Simulation summary

We ran r2SCAN+rVV10 on ThCoH4 (space group P21/m) and found that its total spin moment per formula unit is 0.00 μB.